With DFT-r2SCAN, we obtain for AuPt2Lu (space group I-4m2) a magnetization M of 0.00 Bohr magnetons per atom.